Simulation summary

crystal & symmetry & system & method & result \\
\hline
Rh7Si & Fm-3m & - & PBEsol & mass density 11.68 g/cm^3; average nearest-neighbor distance ⟨d$_{NN}$⟩ 2.659 Å; length of lattice vector a 7.522 Å; average Si-site bond length (12 nearest neighbors) 2.659 Å \\
ordered Cs$_{0.5}$K$_{0.5}$AgO$_2$ & C2 & (001) in-plane biaxial strain of -3%, no out-of-plane cell relaxation & HSE06 & calculated direct gap E$_g$,dir 3.107 eV \\